Calculated properties

1. TiRhSn (P6₃/mmc, #194): GGA-PBEsol minimum optical phonon frequency ω_min at the Γ point (imaginary modes negative) 69.58 1/cm, basal-plane resistivity due to electron-phonon scattering at 300 K 43.42 uOhm cm, phonon-limited resistivity along the c axis at 300 K 13.10 uOhm cm, e-ph coupling constant 0.487, electronic MFP λe (T = 300 K) 4.328 nm
2. GaAl₃N₃Sb (P3m1, #156): rVV10 minimum optical phonon frequency ω_min at the Γ point (imaginary modes negative) 38.48 1/cm
3. Ba₂MnTeO₆ (Fm-3m, #225): HSE06 (remark: not the ground state) minimum optical phonon frequency ω_min at the Γ point (imaginary modes negative) 100.2 1/cm
4. ordered MgS₀.₂₅Se₀.₅Te₀.₂₅ (P-4m2, #115), ε = +1.6% along [110], all other strain components zero: GGA-PBEsol minimum optical phonon frequency ω_min at the Γ point (imaginary modes negative) 49.19 1/cm, one-third of the trace of the high-frequency dielectric tensor 4.923, orientationally averaged refractive index in the long-wavelength limit 2.219